| compound | theory | total magnetic moment per formula unit [μ_B] |
|---|---|---|
| zinc-blende ZnPo | HSEsol | 0.00 |